First-principles data

AgIn2PSe2 [I-4m2]; HSE06 + SOC; undoped carriers of each sign (600 K) 4.5e+15 per cm³; undoped carriers of each sign (900 K) 1.4e+17 per cm³
YAuTe₂ [Amm2, no. 38]; HSE06 + SOC; undoped carriers of each sign (300 K) 3.3e+21 per cm³; undoped carriers of each sign (600 K) 3.3e+21 per cm³; undoped carriers of each sign (900 K) 3.3e+21 per cm³
copper indium telluride [I4̄2d, no. 122]; HSE06 + SOC; undoped carriers of each sign (600 K) 3.3e+15 per cm³; undoped carriers of each sign (900 K) 1e+17 per cm³
Bi2Se2S [Immm]; HSE06 + SOC; undoped carriers of each sign (300 K) 2.9e+17 per cm³; undoped carriers of each sign (600 K) 4.1e+18 per cm³; undoped carriers of each sign (900 K) 1.7e+19 per cm³
Mg₃Hf₂TiN₆ [C2/m, no. 12]; HSE06 + SOC; undoped carriers of each sign (900 K) 2.3e+15 per cm³
yttrium sesquichloride [C2/m, no. 12]; HSE06 + SOC; undoped carriers of each sign (600 K) 6e+15 per cm³; undoped carriers of each sign (900 K) 5.5e+17 per cm³
Sb₂Se₂S [R3̄m, no. 166]; HSE06 + SOC; undoped carriers of each sign (300 K) 3.4e+16 per cm³; undoped carriers of each sign (600 K) 7.5e+17 per cm³; undoped carriers of each sign (900 K) 3.5e+18 per cm³
Cu₂CdGeSeS₃ [Cm, no. 8]; HSE06 + SOC; undoped carriers of each sign (900 K) 6.6e+15 per cm³
MgPtAu₂O₄ [P2/m, no. 10]; r2SCAN + SOC (remark: The undoped crystal's own electrons and holes change the coefficient by 10 μV/K or more up to 10¹⁹ per cm³ at 300 K, up to 10¹⁹ at 600 K and up to 10²⁰ at 900 K, and the second set's often at heavier doping and lower temperature too. Those values hang on the gap, and on giving electrons and holes the same relaxation time. r2SCAN usually makes a gap too narrow. HSE06 gives these bands a gap of 0.75 eV); undoped carriers of each sign (300 K) 2.5e+18 per cm³; undoped carriers of each sign (600 K) 2e+19 per cm³; undoped carriers of each sign (900 K) 5.9e+19 per cm³
La₃BiO₄Se₃ [Amm2, no. 38]; r2SCAN + SOC; undoped carriers of each sign (900 K) 2.3e+16 per cm³